Simulation summary

At the LDA level, monoclinic tin hafnium bromide (SnHfBr$_6$) in C2/m, No. 12 shows a volume of the conventional unit cell (Z = 2) of 487.3 Å³ and a volume per atom of 30.45 Å³.
At the PBEsol level, rhombohedral CuAlSe$_2$ (copper aluminum selenide) in R3m, No. 160 shows a unit cell volume (hexagonal axes) of 257.1 Å³ and a number of formula units Z of 3.
At the PBEsol level, TaNbC2 in C2/m shows a volume of the conventional unit cell of 263.2 Å³ and a number of formula units Z of 6.
At the LDA level, monoclinic SnTiSi$_8$C$_{10}$ in Pm, No. 6 shows a volume of the conventional unit cell (Z = 1) of 218.3 Å³.
According to HSE06, RbK2InCl4 in P2/m, No. 10 has a unit cell volume of 269.0 Å³ and a number of formula units Z of 1.
According to PBEsol, SrGeP2 in I-42d has a unit cell volume of 376.2 Å³, a number of atoms in the cell of 16 and a volume per atom of 23.52 Å³.
According to r2SCAN, monoclinic CsHTe in P2$_1$/m, No. 11 has a unit cell volume (6 atoms) of 242.0 Å³.
At the HSE06 level, tetragonal InTlCuAgSe$_4$ in I$\bar{4}$, No. 82 shows a unit cell volume of 430.4 Å³, a number of atoms in the cell of 16 and a volume per atom of 26.90 Å³.
According to HSE06, Sr2ScTaO6 in P21/c has a volume of the unit cell (20 atoms) of 261.0 Å³.
According to MACE-MPA-0 (machine-learned potential), tetragonal silver indium iodide (AgInI$_2$) in I4/mcm, No. 140 has a volume of the unit cell (16 atoms) of 560.8 Å³.
According to PET-MAD-S 1.6 (machine-learned potential), trigonal SnPb$_2$S$_2$Te in P3m1, No. 156 has a volume of the unit cell (Z = 1) of 172.0 Å³ and a volume per atom of 28.66 Å³.
At the r²SCAN+rVV10 level, GaAlBi2 in P-4m2 shows a cell volume of 127.0 Å³ and a number of formula units Z of 1.
At the r2SCAN level, orthorhombic uranium nickel germanide (UNi$_5$Ge$_3$) in Pnma, No. 62 shows a volume of the unit cell (Z = 4) of 498.6 Å³.
According to PBE+D3(BJ), SnMoS4 in P-6m2 has a cell volume of 116.6 Å³ and a number of formula units Z of 1.
According to PET-MAD-S 1.6 (machine-learned potential), cubic cesium potassium thallium chloride (Cs$_2$KTlCl$_6$) in Fm$\bar{3}$m, No. 225 has a conventional cell volume (40 atoms) of 1358 Å³ and a volume per atom of 33.95 Å³.
At the MACE-MPA-0 (machine-learned potential) level, trigonal calcium strontium scandium oxide (CaSrSc$_4$O$_8$) in P$\bar{3}$1m, No. 162 shows a unit-cell volume of 235.7 Å³ and a number of formula units Z of 1.
At the PBEsol level, trigonal indium gallium antimonide (In$_2$GaSb$_3$) in P3m1, No. 156 shows a unit cell volume (Z = 2) of 391.6 Å³ and a volume per atom of 32.63 Å³.
According to PBEsol, tetragonal TaO$_2$ (tantalum(IV) oxide) in I4$_1$/a, No. 88 has a volume of the unit cell (Z = 32) of 1111 Å³ and a volume per atom of 11.57 Å³.
According to r2SCAN, tetragonal zirconium silicide (ZrSi$_6$) in I4$_1$/amd, No. 141 has a volume of the conventional unit cell of 526.4 Å³ and a number of atoms in the cell of 28.
At the r²SCAN+rVV10 level, PdIn6Bi2 in P-62m shows a unit cell volume (9 atoms) of 234.7 Å³ and a volume per atom of 26.08 Å³.
At the MS1 level, cubic cesium manganese iodide (Cs$_2$MnI$_6$) in Fm$\bar{3}$m, No. 225 shows a unit-cell volume (36 atoms) of 1615 Å³.
At the MACE-MPA-0 (machine-learned potential) level, B20 PtAl in P213 shows a cell volume V of 117.3 Å³ and a number of formula units Z of 4.
According to PBEsol, cubic W-Ni-Al compound WNi$_2$Al in Fm$\bar{3}$m, No. 225 has a volume of the unit cell of 200.1 Å³ and a number of formula units Z of 4.
At the Stillinger-Weber (force field) level, trigonal Hg$_3$S$_2$Te in P3m1, No. 156 shows a cell volume (6 atoms) of 165.5 Å³.
According to HSE06, orthorhombic tantalum zirconium molybdenum phosphide (TaZrMo$_2$P$_4$) in Pmm2, No. 25 has a conventional cell volume (8 atoms) of 123.6 Å³.
According to WC, cubic indium aluminum phosphide (In$_3$AlP$_4$) in P$\bar{4}$3m, No. 215 has a cell volume V of 191.6 Å³ and a number of formula units Z of 1.
At the HSE06 level, monoclinic BTe in C2/m, No. 12 shows a conventional cell volume of 564.0 Å³, a number of formula units Z of 12 and a volume per atom of 23.50 Å³.
According to PBEsol, orthorhombic In$_4$N$_3$P in Pmm2, No. 25 has a volume of the conventional unit cell (Z = 1) of 140.6 Å³.
At the HSE06 level, hexagonal titanium iridium germanide (TiIrGe) in P$\bar{6}$m2, No. 187 shows a volume of the conventional unit cell (Z = 1) of 44.39 Å³.
According to r2SCAN, orthorhombic V-Cr-W compound V$_3$Cr$_4$W$_5$ in Imm2, No. 44 has a unit-cell volume (Z = 2) of 330.8 Å³ and a volume per atom of 13.78 Å³.
According to PBEsol, rhombohedral Mn-Ru-Rh-Ga compound MnRuRhGa in R3m, No. 160 has a unit cell volume (hexagonal axes, 12 atoms) of 157.5 Å³ and a volume per atom of 13.12 Å³.
According to PBEsol, monoclinic YLiO$_2$ has a unit cell volume of 204.0 Å³ and a number of atoms in the cell of 16.